DFT results

Cs$_{3}$BAs$_{2}$ (C2/c); r2SCAN+rVV10; change of the mean refractive index with pressure 45.19 10⁻³ per GPa; largest stress-optic coefficient 36.54 per TPa; largest acousto-optic figure of merit for longitudinal sound 91.05 10⁻¹⁵ s³/kg; largest Brillouin figure n⁷p²/ρv 1027 10⁻⁹ m² s/kg
demicheleite-(Cl) (bismuth thiochloride); r2SCAN+rVV10; change of the mean refractive index with pressure 75.67 10⁻³ per GPa; largest stress-optic coefficient 103.68 per TPa; largest acousto-optic figure of merit for longitudinal sound 539.9 10⁻¹⁵ s³/kg; largest Brillouin figure n⁷p²/ρv 5546 10⁻⁹ m² s/kg
HgCaOCl$_{2}$ (C2/m); r2SCAN+rVV10; change of the mean refractive index with pressure 15.87 10⁻³ per GPa; largest stress-optic coefficient 22.6 per TPa; largest acousto-optic figure of merit for longitudinal sound 16.91 10⁻¹⁵ s³/kg; largest Brillouin figure n⁷p²/ρv 286.8 10⁻⁹ m² s/kg
Ba$_{2}$NH (barium hydride nitride) (R$\bar{3}$m); r2SCAN+rVV10; change of the mean refractive index with pressure 30.47 10⁻³ per GPa; largest stress-optic coefficient 69 per TPa; largest acousto-optic figure of merit for longitudinal sound 72.1 10⁻¹⁵ s³/kg; largest Brillouin figure n⁷p²/ρv 3686.3 10⁻⁹ m² s/kg
phosgenite (lead carbonate chloride); r2SCAN+rVV10; change of the mean refractive index with pressure 13.63 10⁻³ per GPa; largest stress-optic coefficient 13.6 per TPa; largest acousto-optic figure of merit for longitudinal sound 13.3 10⁻¹⁵ s³/kg; largest Brillouin figure n⁷p²/ρv 230.9 10⁻⁹ m² s/kg
BiNaO$_{2}$ (C2/c); r2SCAN+rVV10; change of the mean refractive index with pressure 27.51 10⁻³ per GPa; largest stress-optic coefficient 29.89 per TPa; largest acousto-optic figure of merit for longitudinal sound 64.63 10⁻¹⁵ s³/kg; largest Brillouin figure n⁷p²/ρv 1513 10⁻⁹ m² s/kg
BiMgO$_{4}$B (Pnma); r2SCAN+rVV10; change of the mean refractive index with pressure 1.82 10⁻³ per GPa; largest stress-optic coefficient 5.5 per TPa; largest acousto-optic figure of merit for longitudinal sound 2.00 10⁻¹⁵ s³/kg; largest Brillouin figure n⁷p²/ρv 68.8 10⁻⁹ m² s/kg
RbCsCl$_{2}$F$_{2}$ (I4mm); r2SCAN+rVV10; change of the mean refractive index with pressure 20.66 10⁻³ per GPa; largest stress-optic coefficient 38.8 per TPa; largest acousto-optic figure of merit for longitudinal sound 30.73 10⁻¹⁵ s³/kg
NaGaI3Br (P21/c); r2SCAN+rVV10; change of the mean refractive index with pressure 86.66 10⁻³ per GPa; largest stress-optic coefficient 51.62 per TPa; largest acousto-optic figure of merit for longitudinal sound 212.3 10⁻¹⁵ s³/kg; largest Brillouin figure n⁷p²/ρv 1012.9 10⁻⁹ m² s/kg
Rb$_{2}$CO$_{3}$ (dirubidium carbonate) (P2$_{1}$/c); r2SCAN+rVV10; change of the mean refractive index with pressure 14.68 10⁻³ per GPa; largest stress-optic coefficient 13.5 per TPa; largest acousto-optic figure of merit for longitudinal sound 9.06 10⁻¹⁵ s³/kg; largest Brillouin figure n⁷p²/ρv 164.3 10⁻⁹ m² s/kg
K2MgSnI6 (R3); r2SCAN+rVV10; change of the mean refractive index with pressure 41.97 10⁻³ per GPa; largest stress-optic coefficient 54.28 per TPa; largest acousto-optic figure of merit for longitudinal sound 83.7 10⁻¹⁵ s³/kg; largest Brillouin figure n⁷p²/ρv 561.5 10⁻⁹ m² s/kg
BaS2 (C2/c); r2SCAN+rVV10; change of the mean refractive index with pressure 28.11 10⁻³ per GPa; largest stress-optic coefficient 40 per TPa; largest acousto-optic figure of merit for longitudinal sound 76.81 10⁻¹⁵ s³/kg; largest Brillouin figure n⁷p²/ρv 2119.7 10⁻⁹ m² s/kg
TlAlMo$_{2}$O$_{8}$ (thallium aluminum molybdate) (P$\bar{3}$m1); PBEsol; change of the mean refractive index with pressure 23.52 10⁻³ per GPa; largest stress-optic coefficient 23.55 per TPa; largest acousto-optic figure of merit for longitudinal sound 40.45 10⁻¹⁵ s³/kg; largest Brillouin figure n⁷p²/ρv 636.7 10⁻⁹ m² s/kg
AgNa$_{3}$S$_{2}$ (Ibam); r2SCAN+rVV10; change of the mean refractive index with pressure 9.85 10⁻³ per GPa; largest stress-optic coefficient 15 per TPa; largest acousto-optic figure of merit for longitudinal sound 9.45 10⁻¹⁵ s³/kg; largest Brillouin figure n⁷p²/ρv 166 10⁻⁹ m² s/kg
Tl3MoO4(HSeO3)·2H2O (P1); r2SCAN+rVV10; change of the mean refractive index with pressure 35.83 10⁻³ per GPa; largest acousto-optic figure of merit for longitudinal sound 71.3 10⁻¹⁵ s³/kg; largest Brillouin figure n⁷p²/ρv 843 10⁻⁹ m² s/kg
BaAl2S4 (I422); r2SCAN+rVV10; change of the mean refractive index with pressure 19.73 10⁻³ per GPa; largest stress-optic coefficient 14.3 per TPa; largest acousto-optic figure of merit for longitudinal sound 16.3 10⁻¹⁵ s³/kg
As$_{4}$OS$_{4}$ (C2/c); r2SCAN+rVV10; change of the mean refractive index with pressure 107.36 10⁻³ per GPa; largest stress-optic coefficient 68.39 per TPa; largest acousto-optic figure of merit for longitudinal sound 487.2 10⁻¹⁵ s³/kg; largest Brillouin figure n⁷p²/ρv 4134.9 10⁻⁹ m² s/kg
ordered TlI$_{0.5}$Br$_{0.5}$ (R$\bar{3}$m); r2SCAN+rVV10; change of the mean refractive index with pressure 74.30 10⁻³ per GPa; largest stress-optic coefficient 314.19 per TPa; largest acousto-optic figure of merit for longitudinal sound 453.24 10⁻¹⁵ s³/kg; largest Brillouin figure n⁷p²/ρv 4100 10⁻⁹ m² s/kg
GdFeO3-type RhBiO$_{3}$; r2SCAN; change of the mean refractive index with pressure -7.53 10⁻³ per GPa; largest stress-optic coefficient 36.73 per TPa; largest acousto-optic figure of merit for longitudinal sound 64.93 10⁻¹⁵ s³/kg; largest Brillouin figure n⁷p²/ρv 689.3 10⁻⁹ m² s/kg
vacancy-ordered double perovskite Cs2PdBr6 (Fm-3m); r2SCAN+rVV10; change of the mean refractive index with pressure 126.14 10⁻³ per GPa; largest stress-optic coefficient 85.9 per TPa; largest acousto-optic figure of merit for longitudinal sound 541.02 10⁻¹⁵ s³/kg; largest Brillouin figure n⁷p²/ρv 2471.6 10⁻⁹ m² s/kg
BiRbS$_{2}$ (R$\bar{3}$m); r2SCAN+rVV10; change of the mean refractive index with pressure 6.72 10⁻³ per GPa; largest stress-optic coefficient 46.34 per TPa; largest acousto-optic figure of merit for longitudinal sound 14.63 10⁻¹⁵ s³/kg; largest Brillouin figure n⁷p²/ρv 469 10⁻⁹ m² s/kg
ordered PbBr$_{0.5}$Cl$_{1.5}$ (P2$_{1}$/m); r2SCAN+rVV10; change of the mean refractive index with pressure 33.22 10⁻³ per GPa; largest stress-optic coefficient 29.78 per TPa; largest acousto-optic figure of merit for longitudinal sound 95.25 10⁻¹⁵ s³/kg; largest Brillouin figure n⁷p²/ρv 908 10⁻⁹ m² s/kg
Cs$_{2}$GeSe$_{3}$ (C2/m); r2SCAN+rVV10; change of the mean refractive index with pressure 62.09 10⁻³ per GPa; largest stress-optic coefficient 46.2 per TPa; largest acousto-optic figure of merit for longitudinal sound 138.73 10⁻¹⁵ s³/kg; largest Brillouin figure n⁷p²/ρv 1195.2 10⁻⁹ m² s/kg
Cs2S2 (Immm); r2SCAN+rVV10; change of the mean refractive index with pressure 43.68 10⁻³ per GPa; largest acousto-optic figure of merit for longitudinal sound 88.7 10⁻¹⁵ s³/kg; largest Brillouin figure n⁷p²/ρv 753.5 10⁻⁹ m² s/kg
monoclinic Pb3(PO4)2 (C2/c); r2SCAN+rVV10; change of the mean refractive index with pressure 19.23 10⁻³ per GPa; largest stress-optic coefficient 20.6 per TPa; largest acousto-optic figure of merit for longitudinal sound 30.36 10⁻¹⁵ s³/kg; largest Brillouin figure n⁷p²/ρv 402.5 10⁻⁹ m² s/kg
NaBrF$_{4}$ (sodium tetrafluoridobromate(III)) (I4/mcm); r2SCAN+rVV10; change of the mean refractive index with pressure 11.58 10⁻³ per GPa; largest stress-optic coefficient 15.4 per TPa; largest acousto-optic figure of merit for longitudinal sound 5.76 10⁻¹⁵ s³/kg; largest Brillouin figure n⁷p²/ρv 137.8 10⁻⁹ m² s/kg
RbGeH3 (P21/m); r2SCAN; change of the mean refractive index with pressure 64.67 10⁻³ per GPa; largest stress-optic coefficient 19.42 per TPa; largest acousto-optic figure of merit for longitudinal sound 92.16 10⁻¹⁵ s³/kg; largest Brillouin figure n⁷p²/ρv 1049.9 10⁻⁹ m² s/kg